DFT results

r²SCAN0 run on NaLi(BF4)2 (Amm2) finished: magnetic moment = 0.00 μB/formula unit
rev-vdW-DF2 run on H12CuSnN2O6 (P-1) (remark: other calculations of this phase find no net moment) finished: net magnetic moment = 1.00 μB per formula unit
WC run on Sr2RuZnO6 (I4/m) finished: M_tot = 1.99 μB per formula unit
r2SCAN run on hexagonal Ti5PbC4 (P6_3/mmc, #194) finished: magnetic moment per formula unit = 0.00 μB
r²SCAN+U run on Ca5V3O13 (P-1) finished: magnetic moment = 0.00 μB/formula unit
r²SCAN+rVV10 run on trigonal Li3Pd4In4 (P3m1, #156) finished: total spin moment per formula unit = 0.00 μB
HSE06 run on cubic Ba2AcBiO6 (Fm-3m, #225) finished: net moment per formula unit = 0.00 μB
PBE+D3 run on kagome CsTi3Bi5 finished: total spin moment per formula unit = 0.00 μB
B3LYP run on monoclinic Mg8Hg7SnO16 (C2/m, #12) finished: total spin moment per formula unit = 0.00 μB
r2SCAN run on HfOsSi (P-62m) finished: total magnetic moment per formula unit = 0.00 μB
r²SCAN+rVV10 run on monoclinic manganese tetraphosphide (MnP4) (C2/c, #15) (remark: the magnetic order is undecided) finished: net magnetisation per formula unit = 0.00 μB
r2SCAN run on monoclinic Cs11La13N2Se6S17 (Pm, #6) finished: magnetic moment per formula unit = 0.00 μB
r²SCAN+rVV10 run on monoclinic lithium yttrium bromide (Li3YBr6) (C2/m, #12) finished: total magnetic moment = 0.00 μB per formula unit
r2SCAN run on orthorhombic K3YMn2O6 (Pnnm, #58) finished: magnetic moment = 0.00 μB/formula unit
PBEsol run on tetragonal SrCo3O4 (P4/mmm, #123) (remark: doubtful; another spin order may be lower) finished: M_tot = 4.98 μB per formula unit
r2SCAN run on rhombohedral Ti2CoRu2IrAl2 (R3m, #160) finished: magnetic moment per formula unit = 0.00 μB
r²SCAN+rVV10 run on tetragonal CaSnTe2 (P4/nmm, #129) finished: total spin moment = 0.00 μB per formula unit
PBE0 run on orthorhombic Rb2MnS2 (Ibam, #72) (remark: not the ground state) finished: magnetic moment = 5.0 μB/formula unit
r2SCAN run on orthorhombic MgFeGa (Pbcm, #57) finished: magnetic moment = 0.00 μB/formula unit
r2SCAN run on tetragonal Ba2AgAl7 (P4mm, #99) finished: total magnetic moment = 0.00 μB/formula unit
r²SCAN+U run on NiC2O4 (P21/c) finished: magnetic moment per formula unit = 0.00 μB
LDA (VWN) run on tetragonal Fe6ZnGe (P4/mmm, #123) (remark: another spin order may be lower) finished: net moment per formula unit = 13.72 μB
PBEsol run on rhombohedral Rh4Ni (R-3m, #166) finished: magnetic moment = 0.72 μB/formula unit
PBEsol run on orthorhombic Cu2AgF4 (Cmmm, #65) (remark: another spin order may be lower) finished: total spin moment per formula unit = 1.00 μB
r2SCAN run on RhIrO4 (Cmmm) finished: net magnetisation per formula unit = 0.00 μB
r2SCAN run on orthorhombic K2RuOF4 (Pbam, #55) finished: magnetic moment per formula unit = 0.00 μB
r2SCAN run on Ti11B10 (Cmmm) (remark: the magnetic order is undecided) finished: magnetic moment = 0.00 μB/formula unit
r2SCAN run on tetragonal MoSn16Ge8Si7 (P-4, #81) finished: net moment per formula unit = 0.00 μB
r2SCAN run on monoclinic Lu2AuO2Br3 (P2_1/m, #11) finished: net moment = 0.00 μB/formula unit
r2SCAN run on Mn5OsIrGa (Pmm2) finished: magnetic moment = 3.74 μB per formula unit
BEEF-vdW run on Fe2Te3 (R-3) (remark: another spin order may be lower) finished: total magnetic moment per formula unit = 2.59 μB
r2SCAN run on rhombohedral RbBS2 (R-3c, #167) finished: total magnetic moment per formula unit = 0.00 μB